DFT results

Within r2SCAN, the 119Sn Mössbauer spectrum of Ni6AlSn [P4/mmm] is found to have a chemical isomer shift of tin relative to SnO₂ or CaSnO₃ of 1.43 mm/s, a quadrupolar splitting for Sn of -0.26 mm/s, a Vzz(Sn) of 3.19 ×10²¹ V/m² and an asymmetry parameter η of the Sn EFG tensor of 0.00.
Within r2SCAN, the Mössbauer hyperfine parameters of 119Sn in CNb₂Sn MAX phase [P6₃/mmc, hexagonal] is found to have a chemical isomer shift of tin relative to SnO₂ or CaSnO₃ of 1.97 mm/s, a quadrupolar splitting for Sn of 2.13 mm/s, a Vzz(Sn) of -25.7 ×10²¹ V/m² and an asymmetry parameter η of the Sn EFG tensor of 0.00.
The Mössbauer hyperfine parameters of 119Sn in rhombohedral Au₁₅Ba₂Sn₂ [R3̄m, rhombohedral] was studied in r2SCAN, where its chemical isomer shift of tin relative to SnO₂ or CaSnO₃ equals 2.48 mm/s, its quadrupolar splitting for Sn equals 1.78 mm/s, its Vzz(Sn) equals -21.5 ×10²¹ V/m² and its asymmetry parameter η of the Sn EFG tensor equals 0.00.
Within r2SCAN, the Mössbauer hyperfine parameters of 119Sn in tetragonal BaInSnZn₂ [P4/nmm, tetragonal] is found to have a chemical isomer shift of tin relative to SnO₂ or CaSnO₃ of 1.88 mm/s, a quadrupolar splitting for Sn of -0.12 mm/s, a Vzz(Sn) of 1.44 ×10²¹ V/m² and an asymmetry parameter η of the Sn EFG tensor of 0.00.
The 119Sn Mössbauer spectrum of La8PtSn2 [C2/m] was studied in r2SCAN, where its chemical isomer shift of tin relative to SnO₂ or CaSnO₃ equals 1.84 mm/s, its quadrupolar splitting for Sn equals -0.58 mm/s, its Vzz(Sn) equals 6.60 ×10²¹ V/m² and its asymmetry parameter η of the Sn EFG tensor equals 0.59.
Within r2SCAN, the Mössbauer hyperfine parameters of 119Sn in hexagonal AgCe₅Sn₃ [P6₃/mcm, hexagonal] is found to have a chemical isomer shift of tin relative to SnO₂ or CaSnO₃ of 1.89 mm/s.
Within r2SCAN, the Mössbauer hyperfine parameters of 119Sn in orthorhombic ordered Sn₀.₅Ge₀.₅S [Pmm2, orthorhombic] is found to have a chemical isomer shift of tin relative to SnO₂ or CaSnO₃ of 3.72 mm/s, a quadrupolar splitting for Sn of -0.48 mm/s, a Vzz(Sn) of 5.52 ×10²¹ V/m² and an asymmetry parameter η of the Sn EFG tensor of 0.50.